Computed values

r2SCAN+U+rVV10 predicts that Li2CaMnI6 in R3 has a number of electrons in occupied 3d states per Mn atom of 5.3, an occupied Mn 3d band center relative to the valence band maximum of -3.70 eV, a number of electrons in occupied 5p states per I atom of 5.6 and an occupied I 5p band center relative to the valence band maximum of -1.42 eV.

SevenNet-l3i5 (machine-learned potential) gives AsInO3 in No. 62 an average volume per atom of 12.9 Å³ per atom.

r2SCAN+rVV10 with HSE06 band edges predicts that Pbam Ca2SnO4(010) on I4/mcm KN3(112) has a hole barrier from Ca2SnO4 into KN3 of -0.07 eV and an electron barrier from KN3 into Ca2SnO4 of -1.12 eV.

r2SCAN+U+rVV10 gives Cs2TlCrBr6 in Fm-3m a size of the spin moment per chromium atom with spin-orbit interaction included of 2.96 μ_B.

DFT-r2SCAN predicts that CoRuS4 in No. 14 has an elastic constant C46 of -5.6 GPa.

r2SCAN+SOC predicts that hole transport in CaBi2Se4 in No. 166 (remark: The undoped crystal's own electrons and holes change the coefficient by 10 μV/K or more up to 10¹⁸ per cm³ at 600 K and up to 10¹⁹ at 900 K, and the second set's often at heavier doping and lower temperature too. Those values, of which some even have their sign reversed, hang on the gap, and on giving electrons and holes the same relaxation time. r2SCAN usually makes a gap too narrow. HSE06 gives these bands a gap of 0.58 eV) has a thermoelectric power (TEP) at 600 K with doping of 1e+18 per cubic centimetre of 285 μV/K, a thermoelectric power (TEP) at 600 K with doping of 1e+19 per cubic centimetre of 307 μV/K and a thermoelectric power (TEP) at 600 K with doping of 1e+20 per cubic centimetre of 140 μV/K.

HSE06+SOC gives hole transport in ScInS3 in No. 11 a thermoelectric power (TEP) at 900 K with doping of 1e+18 per cubic centimetre of 670 μV/K, a thermoelectric power (TEP) at 900 K with doping of 1e+19 per cubic centimetre of 472 μV/K, a thermoelectric power (TEP) at 900 K with doping of 1e+20 per cubic centimetre of 280 μV/K and a thermoelectric power (TEP) at 900 K with doping of 1e+21 per cubic centimetre of 127 μV/K.

r2SCAN+D3(BJ) predicts that Cd2AlNO2 in No. 36 (remark: doubtful) has an average electronic part of the relative permittivity of 4.843 and a static refractive index n(0) averaged over directions of 2.201.

r2SCAN+rVV10 gives Ti2SbSe6 in C2/m an average interband ε₂ between 800 and 2500 nm of 15.

r2SCAN+SOC predicts that Ag-site Ta (Ta_{Ag}) in Ti2Ag in No. 139 (1 of 9 replaced) (remark: doubtful: it includes the strain energy of another functional's geometry) has a substitutional energy of 1.12 eV.

r2SCAN+rVV10 predicts that Cs2Ba2US6 in No. 12 has an energy above the ground-state hull of 59 meV atom⁻¹, a cohesive energy of the solid of 4.60 eV atom⁻¹, a mass per unit volume of 4.08 g cm⁻³ and a heat of formation with spin-orbit effects included of -1.849 eV atom⁻¹.

DFT-PBEsol predicts that In substituting for Tl in TlC4O2F2 in P-1 (1 in 4) has a cell parameter a of 3.752 angstrom, a unit cell dimension b of 6.894 angstrom, a unit cell dimension c of 10.15 angstrom, an average bond length at the dopant site (10 nearest neighbors) of 2.993 angstrom and a relative variation of the volume per atom of -0.210 %.

r2SCAN+rVV10 with HSE06 band edges predicts that I vacancy in PtI3 in C2/c (site 8f at 0.13 0.43 0.14) has a PL FWHM (300 K, hole capture, initial charge -1) of 0.29 eV.

r2SCAN+rVV10 predicts that BiCrBPTe6 in No. 146 has a mass per unit volume of 6.12 g cm⁻³, a decomposition energy (negative if stable) of 95 meV atom⁻¹ and a cohesive energy of the solid of 3.30 eV atom⁻¹.

r2SCAN+rVV10 gives LaSCl in No. 14 a splitting of the top two valence bands of 0.00 eV.

DFT-r2SCAN predicts that LaY5Se6 in No. 12 has a real part of the dielectric function at 633 nm of -4.5 and an optical dielectric constant (imaginary part, 633 nm) of 2.7.